Computed values

MgZrIn (Amm2) by r2SCAN meta-GGA => PDOS(EF) of zirconium 4d orbitals per eV per atom of Zr 0.78, PDOS(EF) of indium 5s orbitals per eV per atom of In 0.013, PDOS(EF) of indium 5p orbitals per eV per atom of In 0.22
La₄Pt₃Cu (Pm) by r2SCAN meta-GGA => PDOS(EF) of lanthanum 5d orbitals per eV per atom of La 1.08, PDOS(EF) of lanthanum 4f orbitals per eV per atom of La 0.10, PDOS(EF) of platinum 5d orbitals per eV per atom of Pt 0.14, PDOS(EF) of copper 3d orbitals per eV per atom of Cu 0.075
Y₂ScIrGa₃Ge₂ (Amm2) by r2SCAN meta-GGA => PDOS(EF) of yttrium 4d orbitals per eV per atom of Y 0.39, PDOS(EF) of scandium 3d orbitals per eV per atom of Sc 0.52, PDOS(EF) of iridium 5d orbitals per eV per atom of Ir 0.16, PDOS(EF) of gallium 4s orbitals per eV per atom of Ga 0.012, PDOS(EF) of gallium 4p orbitals per eV per atom of Ga 0.12, PDOS(EF) of germanium 4s orbitals per eV per atom of Ge 0.013
Sc₅CuAl₄ (P4/mmm) by r2SCAN meta-GGA => PDOS(EF) of scandium 3d orbitals per eV per atom of Sc 0.77, PDOS(EF) of copper 3d orbitals per eV per atom of Cu 0.13, PDOS(EF) of aluminum 3p orbitals per eV per atom of Al 0.18